- BaGeS4Si [P2_1/m], V_Si defect: r²SCAN+rVV10 with HSE06 band edges (3-/2-) level relative to the valence band maximum 2.79 eV, (3-/2-) level's depth below the conduction band minimum 0.61 eV, (4-/3-) level relative to the valence band maximum 2.82 eV, (4-/3-) level's depth below the conduction band minimum 0.58 eV
- CuHg2InS4 [Pmn21], F on S's site, site 2a at 0 0.16 0.65: r²SCAN with HSE06 band edges (0/+) level relative to the valence band maximum 0.72 eV, (0/+) level's depth below the conduction band minimum 0.00 eV
- ScGa3N4 [Cm], Mg on Sc's site: r²SCAN with HSE06 band edges (remark: further charges may be stable) (-/0) level relative to the valence band maximum 0.77 eV, (-/0) level's depth below the conduction band minimum 2.61 eV
- beta-Y2Si2O7 [C2/m], O vacancy, site 2c at 0 0 0.5: DD-RSH-CAM (remark: further charges may be stable) (0/2+) level relative to the valence band maximum 5.85 eV, (0/2+) level's depth below the conduction band minimum 2.79 eV
- amorphous HfO2, interstitial Ru, mean over sites: HSE06 hybrid DFT (remark: this method failed its lab check; a learned potential made the glass) (3+/4+) level relative to the valence band maximum 1.32 eV, (3+/4+) level's depth below the conduction band minimum 4.30 eV, (2+/3+) level relative to the valence band maximum 2.03 eV, (2+/3+) level's depth below the conduction band minimum 3.58 eV, (+/2+) level relative to the valence band maximum 3.22 eV, (+/2+) level's depth below the conduction band minimum 2.40 eV
- Ba2ZnGe2O7 [P-421m], F on O's site, site 8f at 0.08 0.18 0.81: r²SCAN with HSE06 band edges (-/+) level relative to the valence band maximum 3.44 eV, (-/+) level's depth below the conduction band minimum 1.60 eV
- GePdS3 [C2/m], Sb_Ge defect: DD-RSH-CAM (0/+) level relative to the valence band maximum 1.83 eV, (0/+) level's depth below the conduction band minimum 0.90 eV, (-/0) level relative to the valence band maximum 2.10 eV, (-/0) level's depth below the conduction band minimum 0.63 eV
- chalcopyrite-type zinc tin antimonide, O_Sb defect: r²SCAN+rVV10 with HSE06 band edges (-/0) level relative to the valence band maximum 0.02 eV, (-/0) level's depth below the conduction band minimum 0.56 eV
- Al7BN8 [Cm], As_i defect: DD-RSH-CAM (-/0) level relative to the valence band maximum 3.73 eV, (-/0) level's depth below the conduction band minimum 2.24 eV, (2-/-) level relative to the valence band maximum 4.97 eV, (2-/-) level's depth below the conduction band minimum 1.00 eV
- 1:2 ordered perovskite barium magnesium niobate, Ba_Mg defect: HSE06 hybrid DFT (0/2+) level relative to the valence band maximum 1.44 eV, (0/2+) level's depth below the conduction band minimum 2.84 eV
- AgMg2InSe4 [Cm], Al on Mg's site, site 2a at 0.74 0 0.09: DD-RSH-CAM (0/+) level relative to the valence band maximum 1.77 eV, (0/+) level's depth below the conduction band minimum 0.03 eV
- 4H-germanium, Al_Ge defect, on the 4e position, fractional coordinates 0, 0, 0.09: HSE06 hybrid DFT (-/0) level relative to the valence band maximum 0.02 eV, (-/0) level's depth below the conduction band minimum 0.55 eV; vs lab value: Ge (diamond, Fd-3m): defect level above the valence band 0.01 eV (for Al, acceptor), defect level above the valence band 0.0102 eV (for Al, acceptor, substitutional)
- thallium(I) formate (TlHCO2) [Pnna], Pb_Tl defect: r²SCAN with HSE06 band edges (0/+) level relative to the valence band maximum 3.39 eV, (0/+) level's depth below the conduction band minimum 1.02 eV, (-/0) level relative to the valence band maximum 3.60 eV, (-/0) level's depth below the conduction band minimum 0.81 eV
- Ag2BeGeS4 [I-4], S_Ge defect: r²SCAN with HSE06 band edges (+/2+) level relative to the valence band maximum 0.17 eV, (+/2+) level's depth below the conduction band minimum 2.49 eV, (0/+) level relative to the valence band maximum 0.96 eV, (0/+) level's depth below the conduction band minimum 1.70 eV, (-/0) level relative to the valence band maximum 1.31 eV, (-/0) level's depth below the conduction band minimum 1.35 eV
- orthorhombic dicalcium silicide, Al_Si defect: r²SCAN with HSE06 band edges (-/0) level relative to the valence band maximum 0.27 eV, (-/0) level's depth below the conduction band minimum 0.44 eV
- magnesium vanadium nitride (Mg2VN3) [Cmc2_1], O_N defect, at (0.15, 0.18, 0.58) on the 8b Wyckoff position: HSE06 hybrid DFT (remark: further charges may be stable) (0/+) level relative to the valence band maximum 1.97 eV, (0/+) level's depth below the conduction band minimum 1.09 eV
- corundum (aluminium oxide), Ge_Al defect: r2SCAN meta-GGA (-/+) level relative to the valence band maximum 4.81 eV
- SmOF [R-3m], Sm vacancy: r²SCAN with HSE06 band edges (remark: 4f levels left out) (+/2+) level relative to the valence band maximum 1.02 eV, (+/2+) level's depth below the conduction band minimum 5.22 eV, (0/+) level relative to the valence band maximum 1.66 eV, (0/+) level's depth below the conduction band minimum 4.58 eV, (3-/2-) level relative to the valence band maximum 1.95 eV, (3-/2-) level's depth below the conduction band minimum 4.29 eV
- InSe3Si [P-31m], V_In defect: r²SCAN+rVV10 with HSE06 band edges (remark: further charges may be stable) (+/3+) level relative to the valence band maximum 0.35 eV, (+/3+) level's depth below the conduction band minimum 1.29 eV, (-/+) level relative to the valence band maximum 0.70 eV, (-/+) level's depth below the conduction band minimum 0.93 eV, (2-/-) level relative to the valence band maximum 0.74 eV, (2-/-) level's depth below the conduction band minimum 0.89 eV
- As4CdGeIn2 [I-42m], Mg_In defect: r²SCAN+rVV10 with HSE06 band edges (-/0) level relative to the valence band maximum 0.02 eV, (-/0) level's depth below the conduction band minimum 0.45 eV
- anatase (titania), O_i defect: DD-RSH-CAM (remark: further charges may be stable) (2+/3+) level relative to the valence band maximum 1.50 eV, (2+/3+) level's depth below the conduction band minimum 3.15 eV, (0/2+) level relative to the valence band maximum 1.88 eV, (0/2+) level's depth below the conduction band minimum 2.77 eV, (2-/0) level relative to the valence band maximum 3.63 eV, (2-/0) level's depth below the conduction band minimum 1.02 eV
- trigonal tellurium [P3_121], V_Te defect: HSE06 hybrid DFT (2-/-) level relative to the valence band maximum 0.37 eV
- krieselite (Al2F2GeO4), Al_Ge defect: r²SCAN with HSE06 band edges (remark: further charges may be stable) (-/0) level relative to the valence band maximum 2.29 eV, (-/0) level's depth below the conduction band minimum 4.18 eV
- kesterite-type copper magnesium tin selenide, Li_Mg defect: r²SCAN with HSE06 band edges (-/0) level relative to the valence band maximum 0.05 eV, (-/0) level's depth below the conduction band minimum 0.92 eV